Computed values

Bf-titanium monoboride
functional: DFT (r2SCAN)
CIE L*: 72
a* value: 5
b* (CIELAB color): 1
chroma in the CIE L*a*b* colour space: 5

tetragonal ordered Hf0.8Zr0.2 [No. 87]
functional: DFT-LDA
heat of formation: 0.1 eV atom⁻¹

monoclinic SrCu3P2 [No. 12]
functional: DFT (r2SCAN)
rigidity modulus: 47.1 GPa
elastic modulus: 115 GPa
negative ratio of transverse to axial strain: 0.22
ρ: 5.86 g/cc

PbUTe2O8 [P21/c]
functional: r²SCAN+rVV10
energy above the ground-state hull: 0.0 meV/atom
E_coh per atom: 5.02 eV atom⁻¹
ρ: 7.45 g/cc
formation energy with SOC: -1.917 eV atom⁻¹
measured: density = 7.25 g/cm³ (moctezumite, X-ray)

orthorhombic lanthanum fluoride [No. 59]
functional: hybrid DFT (HSE06)
computed smallest direct gap: 8.80 eV
bandgap calculated with spin–orbit coupling (SOC): 8.79 eV
measured: LaF3 (P-3c1): band gap = 10.0 eV (approximate), band gap = 9.7 eV

cubic Zn4GaSn [No. 216], 119Sn nuclear gamma resonance (NGR) spectrum
functional: DFT (r2SCAN)
δ(Sn) relative to CaSnO3 or SnO2: 2.81 mm/s
quadrupole splitting (QS) at the Sn site: 0.00 mm/s

FeGeOSe [P212121]
functional: r²SCAN shifted to the HSE06 gap
long-wavelength refractive index: 2.98
high-frequency relative permittivity: 8.90
RI at 589 nm: 3.62
optical birefringence (λ → ∞): 0.199
refractive-index anisotropy at 589 nm: 0.387
energy at which direct absorption first reaches 1 per micrometre: 1.81 eV

La2WO6 [Pmn21], Ni on W's site
functional: DD-RSH-CAM
(+2/+1) charge transition level above the VBM: 0.51 eV
(+2/+1) charge transition level below the CBM: 5.10 eV
(-1/-4) charge transition level above the VBM: 3.07 eV
(-1/-4) charge transition level below the CBM: 2.54 eV

vertical HfSSe/PtTe2 heterostructure of monolayers
functional: r²SCAN+rVV10
remark: unreliable, as it has next to no gap
interlayer binding energy: 14.4 meV/Å²
vertical distance between the layers: 3.58 Å
interfacial dipole: 0.262 eV

orthorhombic AgCrZrS4 [No. 74]
functional: hybrid DFT (HSE06)
computed smallest direct gap: 1.41 eV

orthorhombic ordered Zr0.5Ti0.5Ga [No. 47]
functional: DFT (r2SCAN)
principal component of the electric field gradient at the zirconium site: -2.68 ×10²¹ V/m²
η of the EFG at Zr: 0.99
unsigned quadrupole coupling constant (QCC) of Zr: 11.4 MHz
maximum zirconium nuclear quadrupole resonance (NQR) frequency: 3.02 MHz
principal component of the electric field gradient at the titanium site: 2.03 ×10²¹ V/m²
η of the EFG at Ti: 0.16

BaAl4O7 [Pmn21], interstitial Ba
functional: r²SCAN with HSE06 band edges
remark: further charges may be stable
(+2/+1) charge transition level above the VBM: 5.13 eV